| compound | symmetry | functional | result |
|---|---|---|---|
| rhombohedral silver indium diselenide (AgInSe2) | R-3m, rhombohedral | AM05 | cell volume V (hexagonal axes, Z = 3) 261.3 Å³ |
| cubic Li3Hg | I-43m, cubic | DFT (r2SCAN) | cell volume V 572.2 Å³; number of formula units Z 8 |